We ran r2SCAN+rVV10 on cubic Pt(111) grown on orthorhombic Ag2SO4(001) (remark: this method failed a lab check: work of separation) and found that its work per unit area to separate the interface into two free surfaces is 1.29 J m⁻².
When cubic ScAuSn(110) grown on cubic BaO(100) is calculated with r2SCAN+rVV10, the work per unit area to separate the interface into two free surfaces is 1.08 J m⁻², the shortest nearest-neighbour distance across the interface is 1.90 angstrom and the interfacial dipole is 2.77 eV.